Computed values

Within AM05, Pb [Fm-3m] is found to have a volume of the conventional unit cell (4 atoms) of 120.9 Å³. Within r²SCAN+U, Li3WO4 [P-1] is found to have a volume of the unit cell (Z = 2) of 144.0 Å³ and a volume per atom of 9.000 Å³. W2MoS4Te2 [Cm] was studied in HSE06+D3, where its volume of the conventional unit cell (Z = 2) equals 362.2 Å³ and its volume per atom equals 20.12 Å³. Within PBEsol, La3YTa2Nb2O16 [C2] is found to have a cell volume V (Z = 2) of 630.4 Å³ and a volume per atom of 13.13 Å³. GaAlPBi [Pmm2] was studied in PBEsol, where its volume of the conventional unit cell (Z = 1) equals 101.9 Å³. Within r²SCAN+rVV10, K4SbBr [C2/c] is found to have a cell volume V (24 atoms) of 1112 Å³. Ca4Zn2SbAsBi2 [Cm] was studied in PBEsol, where its unit cell volume equals 532.5 Å³ and its number of formula units Z equals 2. MoReTe4 [P-6m2] was studied in rVV10, where its cell volume V (6 atoms) equals 162.1 Å³.